Within r2SCAN+rVV10, RbAuUSe3 (Cmcm) is found to have a site moments (Au) of -0.04 μB and a site moments (U) of 2.04 μB.
Within r2SCAN with HSE06 band edges, Sn on Bi's site in BiVO4 (Pbcn) is found to have a zero phonon line (hole capture at charge -1) of 1.89 eV, a relaxation energy (hole capture at charge -1) of 0.83 eV, a mean phonon energy (hole capture at charge -1) of 53 meV, a lower bound on the Huang Rhys factor (hole capture at charge -1) of 15.9, a classical barrier to nonradiative capture (hole capture at charge -1) of 0.34 eV and an emission peak if radiative (hole capture at charge -1) of 1.06 eV.
Within r2SCAN meta-GGA, the (110) surface of B2 CoGa (Pm-3m) is found to have a surface energy of 1.60 J/m².
Within r2SCAN+rVV10, struvite-type RbMgAsO<sub>4</sub>·6H<sub>2</sub>O is found to have a formation energy of -1.40 eV per atom.
Within r2SCAN meta-GGA, monoclinic Pd<sub>4</sub>CuAl (C2/m) is found to have a unscreened plasma energy of free electrons of 6.15 eV, a least unscreened plasma energy over polarisations of 5.77 eV, a plasmonic quality −ε1/ε2 at 633 nm of 0.53, a sunlight absorbed by an opaque piece of 34 %, a daylight through a 10 nm film of 29 % and a width of hyperbolic range of 0.00 eV.
Ba2CPNIBr (Pm) was studied in HLE17 (remark: doubtful), where its hole mass (harmonic mean over directions) equals 2.347 m_e.
Within r2SCAN+rVV10, triclinic C<sub>22</sub>H<sub>20</sub>N<sub>6</sub>NiS<sub>4</sub> (P-1) is found to have a distance to the next valence band of 0.86 eV.
a rhombohedral Ni<sub>18</sub>Ge<sub>7</sub>Si<sub>2</sub>(11-20) slab (R3m) (spin-restricted) was studied in r2SCAN meta-GGA, where its surface energy equals 1.88 J/m².
Within r2SCAN+rVV10 with HSE06 band edges, HfSnS3 (Pnma) is found to have a p type limit above valence band of 0.03 eV and a n type limit below conduction band of -0.02 eV.
Al in place of Ga at the interface of Pd(001) on GaAs(001) (0.78×10¹⁴ per cm²) was studied in r2SCAN meta-GGA (remark: an idealized interface; this method failed its lab check on Si and Ge), where its segregation energy (from the interior of GaAs) equals -0.16 eV and its shift of the electron barrier (doped less clean) equals 0.00 eV.
Within r2SCAN meta-GGA, α-boron oxide (P3<sub>1</sub>21) (remark: signs depend on the cell's orientation) is found to have a piezoelectric strain coefficient (d11) of -1.5 pC/N and a piezoelectric strain coefficient (d14) of 1.0 pC/N.
Within r2SCAN+rVV10, rhombohedral MgWO<sub>3</sub>(TeO<sub>3</sub>) (R3) is found to have a mean electron effective mass of 0.94 electron masses.
tetragonal Dy<sub>5</sub>Au<sub>2</sub>Sb (I4/mcm) was studied in r2SCAN meta-GGA, where its resistivity times mean free path along worst axis equals 29.6 ×10⁻¹⁶ Ω m².
Within r2SCAN meta-GGA, amorphous Fe<sub>80</sub>Ge<sub>8</sub>B<sub>12</sub> alloy (at.%) (remark: a learned potential made the glass) is found to have a density of 7.53 g/cm³.
Within r2SCAN meta-GGA, a neutral Eu vacancy in EuRh2P2 (I4/mmm) (Eu-rich) is found to have a unrelaxed formation energy of 3.42 eV and a change of net moment of 6.5 μB.
HfIrIn (P-62m) was studied in r2SCAN meta-GGA, where its net magnetic moment equals 0.02 μB per atom.